Computed values

Calculations on Pt3Pb on β-Ga2O3(-201) with r2SCAN yield an interfacial energy σ of 0.93 J m⁻². With HSE06, we obtain for TaV2SiC4 in P3m1 (at 4.5 GPa) a volume of 11.4 Å³ per atom. Calculations on Ge2RhTi2 in P4/mbm with r2SCAN yield a ΔH_f of -0.72 eV/atom. With r²SCAN+rVV10, we obtain for Cs2I6Pd in I4/mmm a ΔH_f of -0.93 eV/atom. With r²SCAN+U, we obtain for FeTi3Sn2(PO4)6 in P1 a magnetic moment per atom of 0.11 μ_B/atom. With HSE06, we obtain for the Ca-vacancy pair (Ca_Y–V_O) in C-type O3Y2 a net spin moment at charge +1 of 0 μ_B, a net spin moment at charge 0 of 1 μ_B and a net spin moment at charge -1 of 0 μ_B. Calculations on Rb3SbS4 in Pnma with r²SCAN+rVV10 yield an average Bader charge of Rb of 0.83 e, an average Bader charge of Sb of 1.63 e and an average Bader charge of S of -1.03 e. With r2SCAN, we obtain for Hg2Ho in P6/mmm an incompressibility of 76 GPa. Calculations on Ti2Ru3Ge in Cmmm with r2SCAN yield a minimum Ti–Ru interatomic distance of 2.61 Å and a minimum Ru–Ge interatomic distance of 2.63 Å. Calculations on CrP4Rb6 in P6_3mc with r²SCAN+rVV10 yield a volume of 33.5 Å³ per atom. Calculations on NiO4ScZn in C2/c with HSE06 yield a calculated VBM–CBM gap of 2.00 eV. Calculations on TiWN2 in P-6m2 with r2SCAN yield a ρ_calc of 10.89 g/cm3, a cohesive energy per atom of 6.71 eV/atom and a total density of states (TDOS) at E_F of 0.15 per eV per atom. With r2SCAN, we obtain for Ba2RhZnSe6 in Fm-3m a spin polarization near the Fermi level of -47.46 % and a maximum site-projected spin moment of 0.475 μ_B. Calculations on a Pb-on-Bi substitution (site 3 of 4) in Bi4SbScTe9 in Cm (sublattice concentration 1/12) with r²SCAN+D3(BJ) yield a lattice parameter a of 20.88 Å, a lattice parameter b of 4.307 Å, a c of 14.45 Å, an average distance from the dopant site to its 6 nearest neighbors of 3.195 Å and a per-atom volume change ΔV/V_0 of -0.826 %. With rev-vdW-DF2, we obtain for SnTe3 in Pmmn a ΔH_f of -0.09 eV/atom. Calculations on Fe2NbV in P4/mmm with r2SCAN yield a real permittivity ε′ at 633 nm of -0.92 and an imaginary part of the dielectric constant at a wavelength of 633 nm of 22.